Simulation summary

r²SCAN gives SnZn3Rh4 (space group P4/mmm) an electrons per atom (filled shells, Sn 5p) of 2.8 and a band centre from the Fermi level (filled shells, Sn 5p) of -4.39 eV. In the lab, GeBi2Te4 (trigonal, R-3m) shows a = 4.322 Å and a density of 7.512 g/cm³ (calculated from X-ray cell). r2SCAN+rVV10 gives GeBi2Te4 (space group R-3m) (R-3m order with 40% unlike pairs) a lattice constant a of 4.337 Å, a lattice constant c of 42.02 Å, a density of 7.285 g/cm³ and a mean distance to the nearest neighbour of 3.030 Å.